Calculated properties

Calculations on CuS in F-43m with PBEsol+DMFT yield a largest lasting moment of a d shell in the paramagnet of 0.032 μB, a largest instantaneous moment of a d shell of 0.556 μB and a mass enhancement of the quasiparticles of 1.042.

With DFT-r2SCAN, we obtain for AlCoFe in P3m1 a magnetic moment of 1.10 μB per atom.

Calculations on holes in CrSr2N3 in P-1 with HSE06 with spin–orbit coupling yield a Seebeck coefficient at 300 K (doping 1e+18 per cm³) of 718 μV/K, a Seebeck coefficient at 300 K (doping 1e+19 per cm³) of 519 μV/K, a Seebeck coefficient at 300 K (doping 1e+20 per cm³) of 322 μV/K and a Seebeck coefficient at 300 K (doping 1e+21 per cm³) of 129 μV/K.

With DFT-r2SCAN, we obtain for BiBaAsO6 in P312 (at 600 K) a cubic forces at classical thermal displacements percent of harmonic of 19, a four phonon percent of heat carrying phonons scattering of 11 and a tunnelling percent of conductivity of 11.

With r2SCAN with spin–orbit coupling, we obtain for electrons in BaCa2As2 in P-3m1 a highest power factor over relaxation time (300 K) of 11 ×10¹⁰ W/(m K² s), a highest power factor over relaxation time (600 K) of 29 ×10¹⁰ W/(m K² s) and a highest power factor over relaxation time (900 K) of 47 ×10¹⁰ W/(m K² s).

With r2SCAN+rVV10 with HSE06 band edges, we obtain for Sr replacing K in KRbS in Pnma (in the growth that favours it most) a formation energy with Fermi level in mid gap of -0.43 eV.

With DFT-r2SCAN, we obtain for Au2Sc6CO in Fm-3m an electrons per atom (filled shells, O 2p) of 5.0 and a band centre from the Fermi level (filled shells, O 2p) of -6.71 eV.

Calculations on CuRb2Cl4 in Cmce with r2SCAN+rVV10 yield a calculated least direct gap of 1.15 eV.